compound  space group  system  method  remark  result
SrPtWO6  P312  -  PBE0  -  calculated minimum vertical band gap 4.246 eV
Fe4Rh5Zn(110) surface  P4/mmm  thickness t = 8.4 Å  r2SCAN+rVV10  -  mean density of states in a window of roughly ±0.2 eV centred on EF 0.434 states/eV per atom; spin polarization near the Fermi level -43.07 %; largest atomic spin magnetic moment 3.486 μ_B
WPt12Ga3  P4/mmm  -  DFT (r2SCAN)  -  ρλ along the worst axis 46.7 ×10⁻¹⁶ Ω m²; degree of spin polarization of the current 15 %
dititanium carbide  P-3m1  -  optB86b-vdW  -  E_form -0.66 eV per atom
AgPdAuF6  P4_2nm  -  DFT (r2SCAN)  -  dE_g/dP -9.4 meV/GPa; calculated bandgap volume deformation potential αV 0.57 eV; calculated logarithmic volume derivative of the minimum direct bandgap 0.73 eV; hydrostatic bulk modulus 60.6 GPa
Y4MgRh  F-43m  -  DFT (r2SCAN)  -  Js 0.041 T; spin polarization at EF 16 %
PrFe4B4  P4_2/n  -  DFT (r2SCAN)  -  elastic stiffness constant C16 8.7 GPa
(Dy,Pb)Ox-inserted amorphous SiO2/HfO2 (inserted cations: 50% Dy, 50% Pb)  -  -  DFT (r2SCAN)  a learned potential made the glass  Vth shift -0.654 V; increase in total thickness (Δd) 2.80 Å; per-cation energy referenced to the corresponding crystalline oxide -0.234 eV